Simulation summary

Rb3VTe3Se in R3m by r²SCAN+rVV10 -> unsigned quadrupole coupling constant (QCC) of V 0.526 MHz, max. NQR freq. (V) 0.113 MHz, main component Vzz of the EFG tensor at Te 10.8 ×10²¹ V/m², Te quadrupolar asymmetry parameter ηQ 0.49, main component Vzz of the EFG tensor at Se 0.97 ×10²¹ V/m², Se quadrupolar asymmetry parameter ηQ 0.00
AgCaO₂ in C2/m, no. 12 by HSEsol -> net magnetization 0.00 μ_B/atom
Ag₂SiO₅ in P1̄, no. 2 by r²SCAN -> volume 14.3 Å³/atom
ScCdF₅ in C2/c, no. 15 by HSE06 -> calculated band gap Eg 7.22 eV
Ca11Al14O32 in C2 by r²SCAN (remark: signs depend on the cell's orientation) -> piezoelectric stress constant (e14) -0.01 C m⁻², piezoelectric stress constant (e16) 0.17 C m⁻², piezoelectric stress constant (e21) 0.14 C m⁻², piezoelectric stress constant (e22) 0.10 C m⁻², piezoelectric stress constant (e23) -0.20 C m⁻², piezoelectric stress constant (e25) 0.00 C m⁻²
La3BeCrS7 in P63 by r²SCAN -> r2SCAN BTE mean free path Λ50 at 50% thermal conductivity accumulation at 300 K 54.8 nm, four-phonon contribution to the total scattering rate of heat-carrying phonons at 300 K (BTE, r2SCAN) 4.0 %
BiNiSe in Pmn2₁, no. 31 by LDA -> formation energy per atom -0.19 eV atom⁻¹
beta-Ga₂O₃ in C2/m, no. 12, C_O-Sn_Ga associate by HSE06 (remark: shallow levels aren't counted) -> most negative thermodynamically stable charge state -1 e
VFeEu₂O₆ in P2₁/c, no. 14 by r²SCAN+U -> net magnetization 0.90 μ_B/atom
NpC in R-3m by r²SCAN -> formation energy per atom -0.19 eV atom⁻¹
Au₂EuGe₂ in I4/mmm, no. 139 by r²SCAN -> bulk elastic modulus 84 GPa
beta-Nb₂C in P3̄1m, no. 162 by PBEsol -> calculated band gap Eg 0.00 eV [measured: NbC0.5 (alloy, orthorhombic): band gap = 0 eV (a metal, no gap)]
InBa₂AsS₅ in Cmc2₁, no. 36 by r²SCAN with spin–orbit coupling -> undoped Seebeck coefficient at 900 K -168 uV/K
MnAuNbS4 in P-3m1 by r²SCAN+rVV10 -> calculated band gap Eg 0.00 eV
pyrochlore Hg₂Cu₂SF₆ by r²SCAN -> volume-normalized absorption cross section of a small nanosphere in water (400–700 nm) 2.1 μm²/μm³, volume-normalized absorption cross section of a small nanosphere in water (700–1350 nm) 1.4 μm²/μm³
Sr₂NO₆H₃ in P6̄2m, no. 189, F_O, 3f (0.81, 0, 0), μi fixed by equilibrium with the decomposition products by r²SCAN with HSE06 band edges -> ΔEf(q = +1) with the Fermi energy at the VBM 1.88 eV, ΔEf(q = 0) with the Fermi energy at the VBM 2.15 eV, ΔEf(q = -1) with the Fermi energy at the VBM 4.98 eV
Zn₂Ru₄ZrGe in P4/mmm, no. 123 by r²SCAN -> Curie temperature 92 K, magnetic ordering temperature in the mean-field approximation 125 K, Curie–Weiss temperature 125 K, spin-wave bandwidth 365 meV
zinc-blende ZnS in F-43m, Fe on Zn's site by r²SCAN with HSE06 band edges -> number of unpaired spins in charge state +1 5, number of unpaired spins in charge state 0 4, number of unpaired spins in charge state -1 3
NbTbBa₂O₆ in I4/m, no. 87 by r²SCAN shifted to the HSE06 gap -> RI at 589 nm (polarization ⊥ c) 2.10, real part of the refractive index for E ∥ c at 589 nm 2.11
Dy2MgGe2 in P4/mbm by r²SCAN -> volume-normalized absorption cross section of a small nanosphere in water (400–700 nm) 11 μm²/μm³, volume-normalized absorption cross section of a small nanosphere in water (700–1350 nm) 4.9 μm²/μm³
Lu₆P₂SbAs₃ in Cm, no. 8 by PET-OMat-S (machine-learned potential) -> bulk elastic modulus 80 GPa
ordered Ta₀.₈Nb₀.₂C in P6₃/mmc, no. 194 by r²SCAN -> volume 11.1 Å³/atom
RbAc2CoO5 in P4/mbm by r²SCAN+U -> hull distance 25 meV per atom, volumetric mass density 7.56 g/cm^3, ΔEf with SOC -2.652 eV atom⁻¹
SrHOCl in P6₃mc, no. 186, +2.25% isotropic strain within the (112̄0) plane by r²SCAN -> energy difference ΔE with respect to the unstrained lattice 3.431 meV per atom, average of the two in-plane principal stresses (tension taken as positive) 1.447 GPa